formula, space group, functional, result
AgLa₄, "I4/mmm, no. 139", r2SCAN, avg. Bader vol. (La) 34.9 Å3; avg. Bader vol. (Ag) 32.2 Å3
Rb3Sn2I5Br2, I4/mmm, r²SCAN+rVV10, avg. Bader vol. (Rb) 33.9 Å3; avg. Bader vol. (Sn) 23.2 Å3; avg. Bader vol. (I) 53.7 Å3; avg. Bader vol. (Br) 49.7 Å3